Simulation summary

| formula | symmetry | case | method | result |
|---|---|---|---|---|
| Sc(TeO$_3$)F(100) surface | P2$_1$/m | - | DFT (r2SCAN) | surface ionization potential 7.03 eV |
| CuZr$_2$S$_4$(111) surface | Fd-3m | terminated by half a plane of Zr over Cu | DFT (r2SCAN) | isotropic surface stress f (tensile positive) -0.6 N/m |
| LiAgAlBS$_4$ | I-4 | P dopant on a S site | the study of a defect (r2SCAN, against HSE06's band edges) | defect formation enthalpy at mid-gap E$_F$ under the growth conditions most favourable to the defect 1.93 eV |
| CrCuAl$_2$ | P4/mmm | - | DFT (r2SCAN) | B$_0$ 106 GPa |